First-principles data

* Ta2O5 in Cmmm, orthorhombic: PBEsol volume of the conventional unit cell (Z = 2) 193.5 Å³
* Sr2AuCuP2 in P-6m2, hexagonal: r2SCAN unit-cell volume 132.2 Å³, number of atoms in the cell 6
* Na3HSe2 in R3c, rhombohedral: r2SCAN unit-cell volume (hexagonal axes, 36 atoms) 853.6 Å³
* SiO2 in P1, triclinic: MACE-MPA-0 (machine-learned potential) volume of the unit cell (Z = 4) 210.5 Å³, volume per atom 17.54 Å³
* Sr2GaBiO6 in Fm-3m, cubic: PET-OMat-S (machine-learned potential) conventional cell volume (Z = 4) 549.6 Å³
* SiNbO4 in I-4m2, tetragonal: SevenNet-l3i5 (machine-learned potential) unit cell volume 136.7 Å³, number of formula units Z 2, volume per atom 11.40 Å³
* CeLi2In in Fm-3m: r2SCAN volume of the unit cell 344.3 Å³, number of atoms in the cell 16
* HfSHCl in R3m, rhombohedral: r2SCAN+D3(BJ) cell volume V (hexagonal axes) 199.5 Å³, number of formula units Z 3, volume per atom 16.62 Å³
* Ca2YO3 in P-3m1, trigonal: HSE06 unit cell volume (Z = 1) 82.14 Å³
* Ta2Zr3C5 in P-6m2, hexagonal: PBEsol unit cell volume 123.8 Å³, number of formula units Z 1, volume per atom 12.38 Å³
* Nb2WTiC4 in P3m1, trigonal: PET-OMat-S (machine-learned potential) volume of the unit cell 89.40 Å³, number of atoms in the cell 8
* RuIrGa2 in P4/mmm: PET-OMat-S (machine-learned potential) cell volume 56.14 Å³, number of formula units Z 1